Simulation summary

compound; symmetry; functional; remark; result
tetragonal Ni12Pt4La3Eu4; No. 121; PBE+U; -; "cell volume 821.1 Å³; number of atoms in the cell 46"
KAg5Te2Se; P42/mnm; r2SCAN+rVV10; -; "unit cell volume (Z = 4) 873.4 Å³; volume per atom 24.26 Å³"
monoclinic ordered HfS0.5SeTe0.5; No. 6; vdW-DF3-opt2; -; volume of the conventional unit cell (6 atoms) 154.4 Å³
ZrPtIn; P63/mmc; MS0; -; "unit cell volume (6 atoms) 114.5 Å³; volume per atom 19.08 Å³"
rhombohedral Ca2P; No. 166; PET-MAD-S 1.6 (machine-learned potential); -; "cell volume V (hexagonal axes, Z = 3) 313.6 Å³; volume per atom 34.85 Å³"
orthorhombic V5CrFe4Na2O16; No. 20; r2SCAN+U; -; "unit cell volume 1201 Å³; number of atoms in the cell 112"
orthorhombic Co5Cr3; No. 65; PBEsol; -; "unit cell volume 164.9 Å³; number of formula units Z 2; volume per atom 10.31 Å³"
orthorhombic Pd5LaAs2; No. 71; r2SCAN; -; cell volume V (Z = 2) 287.7 Å³
trigonal Cd3SSeTe; No. 156; Stillinger-Weber (force field); -; "unit-cell volume 171.8 Å³; number of atoms in the cell 6"
triclinic V5Ta3O15; No. 2; r2SCAN+U; -; "unit-cell volume 506.9 Å³; number of formula units Z 2"
monoclinic VTiB2; No. 6; PBEsol; doubtful: it relaxed to a cell whose proportions differ from the given one's by over 8%; "unit cell volume 38.31 Å³; number of atoms in the cell 4; volume per atom 9.578 Å³"
tetragonal NiPt2Nb; No. 119; HSE06; -; "conventional cell volume 115.3 Å³; number of formula units Z 2; volume per atom 14.41 Å³"
NiAs-type CrTe; -; PBEsol; -; unit cell volume (Z = 2) 83.50 Å³
rhombohedral Y2Te2S; No. 166; r2SCAN+rVV10; -; "unit cell volume (hexagonal axes) 456.4 Å³; number of atoms in the cell 15"
tetragonal NiCoC2; No. 123; AM05; -; "cell volume V 30.29 Å³; number of atoms in the cell 4; volume per atom 7.573 Å³"
rhombohedral Pb3MgS2Se2; No. 166; HSE06; -; "volume of the conventional unit cell (hexagonal axes) 614.4 Å³; number of formula units Z 3; volume per atom 25.60 Å³"
rhombohedral PaMnO3; No. 167; r2SCAN+U; -; volume of the conventional unit cell (hexagonal axes, Z = 6) 444.6 Å³
AlIn2GaO6; R3; PBE; -; "unit-cell volume (hexagonal axes) 340.8 Å³; number of atoms in the cell 30"
cubic ordered CuI0.75Cl0.25; No. 215; GFN1-xTB (tight binding); -; "volume of the unit cell 219.0 Å³; number of atoms in the cell 8"
monoclinic CuNbTe2; No. 11; r2SCAN+SOC; -; "unit cell volume 181.5 Å³; number of formula units Z 2"
trigonal HfMn2O6; No. 162; r2SCAN+U; -; volume of the unit cell (Z = 1) 92.43 Å³
hexagonal MgSrOTe; No. 186; r2SCAN+D3(BJ)-ATM; -; "unit-cell volume 195.4 Å³; number of formula units Z 2"
hexagonal Pb2W; No. 180; PBEsol; -; "volume of the conventional unit cell 193.7 Å³; number of atoms in the cell 9"
tetragonal Hf5BN4; No. 87; r2SCAN; -; cell volume (Z = 2) 238.9 Å³